Calculated properties

Formula & Symmetry & Functional & Heat of formation [eV/atom] \\
\hline
monoclinic TlAg$_{3}$Te$_{2}$ & C2/m & PBE & -0.15 \\
Lu4MnNi3Si4 & P21/m & LDA & -0.82 \\